First-principles data

[DFT-r2SCAN] trigonal FeLa₆Ge₂S₁₄ (space group P3, No. 143): cell volume = 543.7 Å³, number of formula units Z = 1
[PET-OMat-S+D3(BJ) (machine-learned potential)] tetragonal Ca₄AsBiO (space group I4mm, No. 107): volume of the conventional unit cell (14 atoms) = 339.4 Å³
[r2SCAN+rVV10] monoclinic C₆H₁₂Br₂N₄NiO₂ (space group P2₁/c, No. 14): volume of the unit cell = 589.1 Å³, number of atoms in the cell = 54, volume per atom = 10.91 Å³
[DFT-r2SCAN] trigonal In₂SrH₂ (space group P3̄m1, No. 164): unit cell volume (5 atoms) = 98.72 Å³
[DFT-r2SCAN] Sc4Zn2Al5 (space group P2/m): cell volume (11 atoms) = 202.9 Å³
[DFT-r2SCAN] tetragonal W₅Si₂ (space group P4/mmm, No. 123): unit cell volume (Z = 2) = 207.8 Å³, volume per atom = 14.84 Å³
[DFT-r2SCAN] Zr5Al2C3 (space group R-3m): cell volume (hexagonal axes) = 496.8 Å³, number of formula units Z = 3
[PET-MAD-S 1.6 (machine-learned potential)] tetragonal ScRbF₂Br₂ (space group P4/mmm, No. 123): volume of the conventional unit cell (6 atoms) = 151.8 Å³
[DFT-r2SCAN] triclinic mercury(I) perrhenate (HgReO₄) (space group P1̄, No. 2): unit-cell volume (12 atoms) = 210.7 Å³
[DFT-r2SCAN] tetragonal In₅PdY (space group P4/mmm, No. 123): unit cell volume = 163.3 Å³, number of formula units Z = 1
[DFT-r2SCAN] hexagonal SnPtLu (space group P6̄2m, No. 189): cell volume = 187.2 Å³, number of formula units Z = 3
[DFT-PBEsol] cubic HgPtSi (space group F4̄3m, No. 216): unit cell volume (12 atoms) = 230.1 Å³, volume per atom = 19.18 Å³